Calculated properties

According to DFT (r2SCAN), barium orthotellurate (Fm-3m, no. 225) (remark: elastically unstable) has an elastic constant (C11) of 216 GPa, an elastic constant (C12) of 44.2 GPa and an elastic constant (C44) of -2.6 GPa.

According to r²SCAN+rVV10 with HSE06 band edges, cubic NaF(100)/cubic MgS(100) has a valence offset (film less substrate) of -4.54 eV and a conduction offset (film less substrate) of 0.457 eV.

At the r²SCAN shifted to the HSE06 gap level, Na₃Sc₃TiS₈ (sodium scandium titanium sulfide) (R-3m, no. 166) shows a calculated onset above band gap of 0.06 eV, an onset of direct absorption at 10 per μm of 2.65 eV, a direct absorption at 589 nm of 2.8 per μm and an efficiency of an ideal solar cell 0.5 μm thick by direct absorption of 21.2 %.

At the DFT (r2SCAN) level, FrTlF2 (C2/m) shows an electron effective mass of 0.64 electron masses.

According to r²SCAN+rVV10, PdPt₂Se₆ (palladium platinum selenide) (P-31m, no. 162) has a nearest neighbours (Pt–Se) of 2.51 Å and a nearest neighbours (Pd–Se) of 2.53 Å.

At the DFT (r2SCAN) level, intermetallic SrCa₁₁ (P6/mmm, no. 191) shows a formation energy of 0.0 eV per atom.

According to DFT (r2SCAN), intermetallic Mg₆Pd₇Al₁₆ (Fm-3m, no. 225) has a mean Bader basin volume (Mg) of 7.8 Å³, a mean Bader basin volume (Pd) of 34.8 Å³ and a mean Bader basin volume (Al) of 11.6 Å³.

According to rev-vdW-DF2, HfC2 (P6/mmm) (on the lattice of HfB2) has a calculated band gap of 0.0 eV.

According to Boltzmann equation in r²SCAN, Mg3SeS2 (Cc) has a ratio of the best direction's lattice thermal conductivity to the worst's at 300 K by the Boltzmann equation in r2SCAN of 1.22, a lattice thermal conductivity in its worst direction at 300 K by the Boltzmann equation in r2SCAN of 12.11 W/(m K), a mean width of the phonons, as a share of their frequency, at 300 K by the Boltzmann equation in r2SCAN of 0.69 %, a mean lattice thermal conductivity at 300 K by the Boltzmann equation in r2SCAN of 13.43 W/(m K) and a mean lattice thermal conductivity in r2SCAN at 300 K in grains of 20 nm of 3.6 W/(m K).

At the DFT (r2SCAN) level, ScHf3Al8 (R3m) shows a shear modulus of 101 GPa, a Young's modulus of 237 GPa, a Poisson ratio of 0.17, a density of 6.38 g/cm³, a hydrostatic bulk modulus of 120 GPa and a universal anisotropy index of 0.03.

At the DFT (r2SCAN) level, KSc₂InS₄ (potassium scandium indium sulfide) (P-6m2, no. 187) shows an electron mass (in the ab plane) of 0.74 m_e and an electron mass (along c) of 2.8 m_e.

According to r²SCAN+rVV10, Ti₅S₈ (titanium sulfide) (Pm, no. 6) has a plasma frequency of 1.57 eV, a rms Fermi velocity of 1.98 ×10⁵ m/s, a resistivity times mean free path of 43.5 ×10⁻¹⁶ Ω m², a lowest plasma frequency of 0.32 eV, a highest plasma frequency of 1.97 eV and a resistivity times mean free path along best axis of 29.5 ×10⁻¹⁶ Ω m².

According to PET-OMAD-S (machine-learned potential), ZrNb₂MoC₄ (zirconium niobium molybdenum carbide) (R-3m, no. 166) has an elastic constant C44 of 183.9 GPa, a Poisson's ratio (Hill average) of 0.271, a longitudinal speed of sound in a polycrystal of 7.709 km/s, a transverse speed of sound in a polycrystal of 4.320 km/s and an elastic Debye temperature of 640.4 K.

At the hybrid DFT (HSE06) level, GaAl₂C (gallium aluminum carbide) (P6₃/mmc, no. 194) shows a calculated band gap of 0.0 eV.

At the r²SCAN+rVV10 level, the (10-1) face of Nb₂PdSe₆ (niobium palladium selenide) (C2/m, no. 12) (terminated by Se over Se and Nb) shows a work function of 5.4 eV.

According to DFT (r2SCAN), Y₅ScN₆ (yttrium scandium nitride) (C2/m, no. 12) (temp. 600 K) has a lattice thermal conductivity of 3.8 W/(m K), an isotopically pure lattice thermal conductivity of 3.8 W/(m K), a lattice thermal conductivity in 100 nm grains of 3.1 W/(m K), a lattice thermal diffusivity of 1.4 mm²/s, an isochoric heat capacity of 2.78 MJ/(m³ K) and a heat capacity weighted anharmonic linewidth percent of frequency of 7.2.